With optB88-vdW, we obtain for Ge7STe6 (R-3m) (remark: doubtful: the gap is so narrow that the bands may be inverted) a directional harmonic mean hole mass ⟨1/m_h*⟩⁻¹ of 0.020 m₀. With AM05, we obtain for Y2Se3 (C2/c) a directional harmonic mean hole mass ⟨1/m_h*⟩⁻¹ of 0.426 m₀. With PBEsol, we obtain for GeSiO3 (P2/c) a directional harmonic mean hole mass ⟨1/m_h*⟩⁻¹ of 3.215 m₀, a G_Hill of 29.56 GPa, a Young's modulus E in the Hill approximation of 70.64 GPa, an isotropic Poisson ratio (VRH) of 0.195 and a polycrystalline longitudinal elastic wave velocity v_l of 4.724 km/s. Calculations on Zn4SSe3 (Amm2) (under uniaxial strain of -1.5% in the [010] direction, other dimensions fixed) with LMBJ yield a directional harmonic mean hole mass ⟨1/m_h*⟩⁻¹ of 0.429 m₀. Calculations on Ag2SiO3 (P212121) (under uniaxial strain of +0.8% in the [010] direction) with r2SCAN yield a directional harmonic mean hole mass ⟨1/m_h*⟩⁻¹ of 2.090 m₀, a total energy per atom referenced to zero strain of 0.055 meV per atom and a uniaxial normal stress (compression negative) of 0.256 GPa. Calculations on SrScInO4 (Cmc21) with AK13 (remark: doubtful) yield a directional harmonic mean hole mass ⟨1/m_h*⟩⁻¹ of 2.647 m₀. With rev-vdW-DF2, we obtain for SrBr2 (R-3m) a directional harmonic mean hole mass ⟨1/m_h*⟩⁻¹ of 0.919 m₀. With vdW-DF-cx, we obtain for Ga2Te2ClBr (Cm) a directional harmonic mean hole mass ⟨1/m_h*⟩⁻¹ of 0.571 m₀. With PBEsol, we obtain for Al5P2Sb3 (Imm2) a directional harmonic mean hole mass ⟨1/m_h*⟩⁻¹ of 0.317 m₀, a G_Hill of 34.41 GPa, a Young's modulus E in the Hill approximation of 87.60 GPa, an isotropic Poisson ratio (VRH) of 0.273 and a Vickers hardness (empirical model) of 5.195 GPa. Calculations on 2H-YCuO2 (P63/mmc) ((0001) in-plane biaxial strain of -3%) with LDA (remark: doubtful) yield a directional harmonic mean hole mass ⟨1/m_h*⟩⁻¹ of 1.845 m₀. Calculations on CdZn2SSe2 (Cm) with PBEsol yield a directional harmonic mean hole mass ⟨1/m_h*⟩⁻¹ of 0.243 m₀, a G_Hill of 24.65 GPa, a Young's modulus E in the Hill approximation of 65.50 GPa, an isotropic Poisson ratio (VRH) of 0.329 and a polycrystalline longitudinal elastic wave velocity v_l of 4.302 km/s. With r2SCAN, we obtain for CsHgInI6 (P312) (remark: doubtful) a directional harmonic mean hole mass ⟨1/m_h*⟩⁻¹ of 3.467 m₀. Calculations on Hf2SnSSe5 (P3m1) with MGGAC yield a directional harmonic mean hole mass ⟨1/m_h*⟩⁻¹ of 0.336 m₀. With PBEsol, we obtain for tetragonal BaMoO4 (under uniaxial strain of -1.5% in the [100] direction) a directional harmonic mean hole mass ⟨1/m_h*⟩⁻¹ of 2.928 m₀, a total energy per atom referenced to zero strain of 0.641 meV per atom and a uniaxial normal stress (compression negative) of -0.746 GPa. With PBEsol, we obtain for HfThSi2O8 (I-4m2) a directional harmonic mean hole mass ⟨1/m_h*⟩⁻¹ of 1.210 m₀, a G_Hill of 77.67 GPa, a Young's modulus E in the Hill approximation of 205.9 GPa, a maximum zone-centre phonon frequency ω_max of the modelled cell of 997.0 cm⁻¹, a mixing enthalpy with respect to I41/amd ThSiO4 and I41/amd HfSiO4 of 65.06 meV per atom and an isotropic Poisson ratio (VRH) of 0.326. Calculations on RbSrBiBr6 (P312) with LDA (remark: doubtful) yield a directional harmonic mean hole mass ⟨1/m_h*⟩⁻¹ of 3.310 m₀.